[r2SCAN+U+rVV10] NiF4 (C2/m): EFG tensor eigenvalue V_zz for Ni = 0.26 ×10²¹ V/m², asymmetry parameter of the electric field gradient at Ni = 0.29, Ni quadrupolar coupling magnitude = 1.03 MHz, highest Ni NQR frequency = 0.523 MHz
[r2SCAN+rVV10] monoclinic Cd2P2Se6 (C2/m): EFG tensor eigenvalue V_zz for Cd = -1.92 ×10²¹ V/m², asymmetry parameter of the electric field gradient at Cd = 0.44, EFG tensor eigenvalue V_zz for P = -0.034 ×10²¹ V/m², asymmetry parameter of the electric field gradient at P = 0.39
[r²SCAN] CaLa2MgFe (P4/mmm): EFG tensor eigenvalue V_zz for Ca = -0.73 ×10²¹ V/m², asymmetry parameter of the electric field gradient at Ca = 0.00, Ca quadrupolar coupling magnitude = 0.723 MHz, highest Ca NQR frequency = 0.155 MHz, EFG tensor eigenvalue V_zz for La = 7.09 ×10²¹ V/m², asymmetry parameter of the electric field gradient at La = 0.72
[r²SCAN] tetragonal Ca2MgPt3Ge4 (P-4m2): EFG tensor eigenvalue V_zz for Ca = 1.30 ×10²¹ V/m², asymmetry parameter of the electric field gradient at Ca = 0.13, Ca quadrupolar coupling magnitude = 1.28 MHz, highest Ca NQR frequency = 0.273 MHz, EFG tensor eigenvalue V_zz for Mg = -0.11 ×10²¹ V/m², asymmetry parameter of the electric field gradient at Mg = 0.00
[r²SCAN] rhombohedral Ba3Rh6PtB2 (R-3m): EFG tensor eigenvalue V_zz for Rh = -9.84 ×10²¹ V/m², asymmetry parameter of the electric field gradient at Rh = 0.43, EFG tensor eigenvalue V_zz for B = -0.59 ×10²¹ V/m², asymmetry parameter of the electric field gradient at B = 0.00, B quadrupolar coupling magnitude = 0.575 MHz, highest B NQR frequency = 0.287 MHz
[r²SCAN] tetragonal Hf2Zn (I4/mcm): EFG tensor eigenvalue V_zz for Hf = 12.4 ×10²¹ V/m², asymmetry parameter of the electric field gradient at Hf = 0.56, Hf quadrupolar coupling magnitude = 1008 MHz, highest Hf NQR frequency = 209 MHz, EFG tensor eigenvalue V_zz for Zn = 5.59 ×10²¹ V/m², asymmetry parameter of the electric field gradient at Zn = 0.00
[r²SCAN] tetragonal AgCu2PS4 (I-42m): EFG tensor eigenvalue V_zz for Ag = 10.1 ×10²¹ V/m², asymmetry parameter of the electric field gradient at Ag = 0.00, EFG tensor eigenvalue V_zz for Cu = -0.33 ×10²¹ V/m², asymmetry parameter of the electric field gradient at Cu = 0.00, Cu quadrupolar coupling magnitude = 1.78 MHz, highest Cu NQR frequency = 0.888 MHz
[r²SCAN] tetragonal La4Rh2Pd (I-42d): EFG tensor eigenvalue V_zz for Pd = -11.9 ×10²¹ V/m², asymmetry parameter of the electric field gradient at Pd = 0.00, Pd quadrupolar coupling magnitude = 191 MHz, highest Pd NQR frequency = 57.2 MHz
[r2SCAN+U+rVV10] Rb3CuHg2Cl9 (C2/m): EFG tensor eigenvalue V_zz for Cu = -14.1 ×10²¹ V/m², asymmetry parameter of the electric field gradient at Cu = 0.00, Cu quadrupolar coupling magnitude = 75.1 MHz, highest Cu NQR frequency = 37.6 MHz
[r²SCAN] Cu10GaAl6 (P-31m): EFG tensor eigenvalue V_zz for Ga = 1.20 ×10²¹ V/m², asymmetry parameter of the electric field gradient at Ga = 0.00, Ga quadrupolar coupling magnitude = 4.95 MHz, highest Ga NQR frequency = 2.48 MHz, EFG tensor eigenvalue V_zz for Al = 1.61 ×10²¹ V/m², asymmetry parameter of the electric field gradient at Al = 0.43
[r²SCAN] orthorhombic SrErCuS3 (Cmcm): EFG tensor eigenvalue V_zz for Sr = 2.28 ×10²¹ V/m², asymmetry parameter of the electric field gradient at Sr = 0.65, Sr quadrupolar coupling magnitude = 16.8 MHz, highest Sr NQR frequency = 2.71 MHz, EFG tensor eigenvalue V_zz for Cu = 1.24 ×10²¹ V/m², asymmetry parameter of the electric field gradient at Cu = 0.90
[r2SCAN+rVV10] tetragonal RbKIn2Cl8 (I-4): EFG tensor eigenvalue V_zz for Rb = -0.104 ×10²¹ V/m², asymmetry parameter of the electric field gradient at Rb = 0.00, Rb quadrupolar coupling magnitude = 0.336 MHz, highest Rb NQR frequency = 0.168 MHz, EFG tensor eigenvalue V_zz for K = 0.063 ×10²¹ V/m², asymmetry parameter of the electric field gradient at K = 0.00
[r²SCAN] hexagonal SrMnAl9 (P6_3/mmc): EFG tensor eigenvalue V_zz for Sr = -1.87 ×10²¹ V/m², asymmetry parameter of the electric field gradient at Sr = 0.00, Sr quadrupolar coupling magnitude = 13.8 MHz, highest Sr NQR frequency = 2.30 MHz, EFG tensor eigenvalue V_zz for Mn = -2.48 ×10²¹ V/m², asymmetry parameter of the electric field gradient at Mn = 0.00
[r2SCAN+U] monoclinic SrLaMnTiO6 (P2/c): EFG tensor eigenvalue V_zz for Mn = -0.26 ×10²¹ V/m², asymmetry parameter of the electric field gradient at Mn = 0.72, Mn quadrupolar coupling magnitude = 2.08 MHz, highest Mn NQR frequency = 0.575 MHz, EFG tensor eigenvalue V_zz for Ti = -1.40 ×10²¹ V/m², asymmetry parameter of the electric field gradient at Ti = 0.97
[r²SCAN] monoclinic EuBiO2F (P2_1/m): EFG tensor eigenvalue V_zz for Bi = -50.0 ×10²¹ V/m², asymmetry parameter of the electric field gradient at Bi = 0.33, Bi quadrupolar coupling magnitude = 510 MHz, highest Bi NQR frequency = 84.3 MHz, EFG tensor eigenvalue V_zz for F = 0.83 ×10²¹ V/m², asymmetry parameter of the electric field gradient at F = 0.58
[r²SCAN] tetragonal K2NaIrO4 (I-4): EFG tensor eigenvalue V_zz for Na = -0.34 ×10²¹ V/m², asymmetry parameter of the electric field gradient at Na = 0.00, Na quadrupolar coupling magnitude = 0.843 MHz, highest Na NQR frequency = 0.421 MHz, EFG tensor eigenvalue V_zz for O = 2.75 ×10²¹ V/m², asymmetry parameter of the electric field gradient at O = 0.54
[r²SCAN] triclinic KAsClF3 (P-1): EFG tensor eigenvalue V_zz for K = -0.69 ×10²¹ V/m², asymmetry parameter of the electric field gradient at K = 0.95, K quadrupolar coupling magnitude = 1.01 MHz, highest K NQR frequency = 0.575 MHz, EFG tensor eigenvalue V_zz for As = -23.6 ×10²¹ V/m², asymmetry parameter of the electric field gradient at As = 0.12
[r²SCAN] tetragonal FrCuF3 (P4/mbm): EFG tensor eigenvalue V_zz for Fr = 6.99 ×10²¹ V/m², asymmetry parameter of the electric field gradient at Fr = 0.00, EFG tensor eigenvalue V_zz for Cu = -12.3 ×10²¹ V/m², asymmetry parameter of the electric field gradient at Cu = 0.17, Cu quadrupolar coupling magnitude = 65.5 MHz, highest Cu NQR frequency = 32.9 MHz
[r2SCAN+rVV10] triclinic C10H15As5Cu2FeI2 (P-1): EFG tensor eigenvalue V_zz for Fe = 4.08 ×10²¹ V/m², asymmetry parameter of the electric field gradient at Fe = 0.04
[r2SCAN+rVV10] tetragonal Zn2PI (I-42d): EFG tensor eigenvalue V_zz for Zn = -14.3 ×10²¹ V/m², asymmetry parameter of the electric field gradient at Zn = 0.33, Zn quadrupolar coupling magnitude = 42.3 MHz, highest Zn NQR frequency = 12.4 MHz, EFG tensor eigenvalue V_zz for P = 0.50 ×10²¹ V/m², asymmetry parameter of the electric field gradient at P = 0.00
[r²SCAN] Sr-hardystonite (Sr2ZnSi2O7): EFG tensor eigenvalue V_zz for Sr = -5.44 ×10²¹ V/m², asymmetry parameter of the electric field gradient at Sr = 0.02, Sr quadrupolar coupling magnitude = 40.1 MHz, highest Sr NQR frequency = 6.68 MHz, EFG tensor eigenvalue V_zz for Zn = 3.86 ×10²¹ V/m², asymmetry parameter of the electric field gradient at Zn = 0.00
[r2SCAN+rVV10] trigonal RbBaDyBr6 (P-31c): EFG tensor eigenvalue V_zz for Rb = 1.37 ×10²¹ V/m², asymmetry parameter of the electric field gradient at Rb = 0.00, Rb quadrupolar coupling magnitude = 4.42 MHz, highest Rb NQR frequency = 2.21 MHz, EFG tensor eigenvalue V_zz for Ba = 5.05 ×10²¹ V/m², asymmetry parameter of the electric field gradient at Ba = 0.00
[r2SCAN+rVV10] Ca6IrTe2 (P-62m): EFG tensor eigenvalue V_zz for Te = -3.01 ×10²¹ V/m², asymmetry parameter of the electric field gradient at Te = 0.00
[r²SCAN] tetragonal Nb2FeNiSn2 (I-42d): EFG tensor eigenvalue V_zz for Nb = -2.76 ×10²¹ V/m², asymmetry parameter of the electric field gradient at Nb = 0.78, Nb quadrupolar coupling magnitude = 21.4 MHz, highest Nb NQR frequency = 3.38 MHz, EFG tensor eigenvalue V_zz for Fe = 0.87 ×10²¹ V/m², asymmetry parameter of the electric field gradient at Fe = 0.00
[r2SCAN+rVV10] monoclinic PbInSe2Br (P2_1/m): EFG tensor eigenvalue V_zz for Pb = -15.5 ×10²¹ V/m², asymmetry parameter of the electric field gradient at Pb = 0.42, EFG tensor eigenvalue V_zz for In = -13.7 ×10²¹ V/m², asymmetry parameter of the electric field gradient at In = 0.85, In quadrupolar coupling magnitude = 256 MHz, highest In NQR frequency = 40.0 MHz
[r²SCAN] tetragonal Rh2PdSi2 (P4/mbm): EFG tensor eigenvalue V_zz for Si = -2.65 ×10²¹ V/m², asymmetry parameter of the electric field gradient at Si = 0.88
[r2SCAN+rVV10] triclinic C12H9BrN2 (P-1): EFG tensor eigenvalue V_zz for Br = 6.37 ×10²¹ V/m², asymmetry parameter of the electric field gradient at Br = 0.30, Br quadrupolar coupling magnitude = 47.6 MHz, highest Br NQR frequency = 24.1 MHz
[r²SCAN] tetragonal Rb3MgH5 (I4/mcm): EFG tensor eigenvalue V_zz for Mg = -0.66 ×10²¹ V/m², asymmetry parameter of the electric field gradient at Mg = 0.00, Mg quadrupolar coupling magnitude = 3.15 MHz, highest Mg NQR frequency = 0.946 MHz
[r²SCAN] orthorhombic Ba2Fe2N3 (Cmce): EFG tensor eigenvalue V_zz for Ba = -20.9 ×10²¹ V/m², asymmetry parameter of the electric field gradient at Ba = 0.14, Ba quadrupolar coupling magnitude = 119 MHz, highest Ba NQR frequency = 59.8 MHz, EFG tensor eigenvalue V_zz for Fe = -8.14 ×10²¹ V/m², asymmetry parameter of the electric field gradient at Fe = 0.71
[r²SCAN] tetragonal WNi4Pt4 (I4/mmm): EFG tensor eigenvalue V_zz for W = -13.2 ×10²¹ V/m², asymmetry parameter of the electric field gradient at W = 0.00, asymmetry parameter of the electric field gradient at Ni = 0.86
[r2SCAN+rVV10] monoclinic C5H5ClNO4Re (P2_1/c): EFG tensor eigenvalue V_zz for N = 2.66 ×10²¹ V/m², asymmetry parameter of the electric field gradient at N = 0.14, N quadrupolar coupling magnitude = 1.32 MHz, highest N NQR frequency = 1.03 MHz, EFG tensor eigenvalue V_zz for Re = 4.00 ×10²¹ V/m², asymmetry parameter of the electric field gradient at Re = 0.70
[r²SCAN] tetragonal LiPaPN (P4/nmm): EFG tensor eigenvalue V_zz for N = 0.24 ×10²¹ V/m², asymmetry parameter of the electric field gradient at N = 0.00, N quadrupolar coupling magnitude = 0.118 MHz, highest N NQR frequency = 0.088 MHz